Calculated properties

At the PET-OMat-S (machine-learned potential) level, NiYGeSi (space group Cmcm, No. 63) shows a unit cell volume (Z = 4) of 271.8 Å³.

At the DFT-r2SCAN level, Pb7O4(BO3)Br3 (space group C2/c) shows a unit cell volume of 3148 Å³ and a number of formula units Z of 8.

At the PBE+D3(BJ) level, AlGaAsSb (space group R3m, No. 160) shows a unit cell volume (hexagonal axes) of 311.6 Å³, a number of formula units Z of 3 and a volume per atom of 25.97 Å³.

According to DFT (LDA), Al3Sb2Bi (space group I-4m2, No. 119) has a unit cell volume of 350.9 Å³ and a number of atoms in the cell of 12.

At the BEEF-vdW level, Pb4GeCSn2 (space group R3m, No. 160) shows a unit cell volume (hexagonal axes) of 839.9 Å³, a number of atoms in the cell of 24 and a volume per atom of 35.00 Å³.

According to PET-OMat-S (machine-learned potential), TaZr2HfN4 (space group P2/m, No. 10) has a unit cell volume (8 atoms) of 93.07 Å³.

According to DFT-HSE06, ReRa2LiO6 (space group Fm-3m, No. 225) has a unit cell volume of 567.6 Å³ and a number of formula units Z of 4.

According to r²SCAN+rVV10, PtMnO3 (space group R3c, No. 161) has a unit cell volume (hexagonal axes) of 327.9 Å³ and a number of atoms in the cell of 30.

According to DFT-PBEsol, NbLuS4 (space group C2/c, No. 15) has a unit cell volume of 483.9 Å³ and a number of atoms in the cell of 24.

At the PET-MAD-S 1.6 (machine-learned potential) level, CuAl2 (space group P-3m1, No. 164) shows a unit cell volume of 42.73 Å³ and a number of atoms in the cell of 3.

At the PET-MAD-S 1.6 (machine-learned potential) level, KF (space group Fm-3m) shows a unit cell volume of 150.7 Å³, a number of formula units Z of 4 and a volume per atom of 18.83 Å³.

At the SevenNet-0 (machine-learned potential) level, HfPd2P2 (space group P-3m1) shows a unit cell volume (Z = 1) of 82.78 Å³.

At the r²SCAN+rVV10 level, LaCoSn2Bi (space group P4/mmm) shows a unit cell volume (5 atoms) of 125.8 Å³.

According to DFT-PBEsol, In2AlPAs2 (space group I-4m2) has a unit cell volume (12 atoms) of 304.7 Å³.

According to DFT-r2SCAN, MgLa2TiO6 (space group R-3) has a unit cell volume (hexagonal axes) of 364.3 Å³ and a number of atoms in the cell of 30.

According to r²SCAN+D3(BJ)-ATM, ZnS (space group R3m, No. 160) has a unit cell volume (hexagonal axes, 24 atoms) of 464.6 Å³.

According to DFT-HSE06, Bi2EuO4I (space group P4/mmm, No. 123) has a unit cell volume (Z = 1) of 149.7 Å³.

At the DFT-r2SCAN level, Al7MgCu24S32 (space group P-43m, No. 215) shows a unit cell volume (64 atoms) of 1151 Å³.

At the DFT-HSE06 level, AuAlS2 (space group I-42d) shows a unit cell volume of 333.3 Å³ and a number of atoms in the cell of 16.

At the r²SCAN+rVV10 level, La2LiCsS4 (space group Cmcm, No. 63) shows a unit cell volume of 889.9 Å³, a number of formula units Z of 4 and a volume per atom of 27.81 Å³.

At the DFT-PBEsol level, ScTaW2C4 (space group P63mc) shows a unit cell volume of 171.8 Å³ and a number of formula units Z of 2.

At the DFT-r2SCAN level, In4PtBa (space group Pmma, No. 51) shows a unit cell volume of 317.0 Å³, a number of atoms in the cell of 12 and a volume per atom of 26.42 Å³.

At the DFT-r2SCAN level, CaSrS2 (space group Fd-3m, No. 227) shows a unit cell volume of 1618 Å³ and a number of formula units Z of 16.

At the DFT-r2SCAN level, Nb2SrRb2O7 (space group I4/mmm, No. 139) shows a unit cell volume of 361.9 Å³, a number of formula units Z of 2 and a volume per atom of 15.08 Å³.

According to SevenNet-0+D3(BJ) (machine-learned potential), C4H2N2O4 (space group P2_1/c, No. 14) (remark: doubtful: it relaxed to a cell whose proportions differ from the given one's by over 8%) has a unit cell volume of 237.3 Å³ and a number of formula units Z of 2.

At the DFT-PBEsol level, Be5STe4 (space group Imm2, No. 44) shows a unit cell volume of 405.5 Å³ and a number of atoms in the cell of 20.

At the r²SCAN+rVV10 level, Bi3YO6 (space group R-3, No. 148) shows a unit cell volume (hexagonal axes) of 1014 Å³ and a number of formula units Z of 6.

According to DFT-r2SCAN, CaCl2-type RuO2 (space group Pnnm) has a unit cell volume (6 atoms) of 62.35 Å³.

According to DFT-r2SCAN, Li3As (space group Fm-3m, No. 225) (remark: doubtful) has a unit cell volume of 224.5 Å³ and a number of atoms in the cell of 16.

According to r²SCAN+rVV10, HgBi4Se7 (space group P-3m1, No. 164) has a unit cell volume (Z = 1) of 336.4 Å³ and a volume per atom of 28.03 Å³.

According to PBE+D4, B1 LiCl has a unit cell volume (Z = 4) of 132.9 Å³ and a volume per atom of 16.61 Å³.

At the DFT-r2SCAN level, PtBaO3 (space group Cmcm, No. 63) shows a unit cell volume of 275.5 Å³ and a number of formula units Z of 4.